DFT results

r2SCAN run on V2Zn3 [#139] finished: mean atomic volume = 14 A^3/atom